Calculated properties

SCAN run on Sr2Cu in I4/mcm finished: unit cell volume = 420.1 Å³, number of formula units Z = 4
DFT-PBEsol run on AuCu2Y2Ca in I4mm finished: unit-cell volume = 512.6 Å³, number of atoms in the cell = 24
DFT-r2SCAN run on Zn2CaN2 in P-3m1 finished: unit cell volume = 61.40 Å³, number of atoms in the cell = 5
DFT-PBE run on CrKSe2 in R-3m finished: unit cell volume (hexagonal axes, Z = 3) = 286.6 Å³
DFT-r2SCAN run on ScGaB2O6 in C2/c finished: volume of the conventional unit cell (Z = 4) = 336.4 Å³
PET-OMat-S (machine-learned potential) run on In2AuPd in P-3m1 finished: cell volume V (Z = 1) = 88.81 Å³
optB88-vdW run on Ti2PbBaO6 in P4/mmm finished: cell volume = 127.4 Å³, number of formula units Z = 1
r²SCAN+rVV10 run on SnIr2Y2 in P4/mbm finished: unit cell volume = 211.6 Å³, number of formula units Z = 2
MACE-MPA-0 (machine-learned potential) run on chalcopyrite CdGeP2 in I-42d finished: unit cell volume = 371.2 Å³, number of atoms in the cell = 16, volume per atom = 23.20 Å³
PBE+D3(BJ) run on Nb2InScS4Se4 in Cm finished: conventional cell volume (24 atoms) = 528.8 Å³
DFT-PBEsol run on KSn2Cl5 in I4/mcm finished: cell volume V = 847.5 Å³, number of formula units Z = 4, volume per atom = 26.49 Å³
DFT-PBEsol run on Ga3Cu3SiSe8 in P-4 finished: volume of the unit cell (15 atoms) = 328.3 Å³